Simulation summary

MgSnSb2 [I-42d] by HSE -> magnetic moment 0.00 μB per formula unit
FeNiTlS2 [I-4m2] by RPBE (remark: not the ground state) -> magnetic moment 2.13 μB per formula unit
TmPtP [P-6m2] by HSE (remark: other calculations of this phase find no net moment) -> magnetic moment 1.40 μB per formula unit
AgBiO3 [R-3] by r²SCAN -> magnetic moment 0.00 μB per formula unit
BaSb2F12 [P-1] by r²SCAN+rVV10 -> magnetic moment 0.00 μB per formula unit
CrTeI [R3m] by r²SCAN+rVV10 -> magnetic moment 0.00 μB per formula unit
MoPd3 [I4/mmm] by r²SCAN -> magnetic moment 0.61 μB per formula unit
InGaCuO4 [R3m] by PW91 -> magnetic moment 0.99 μB per formula unit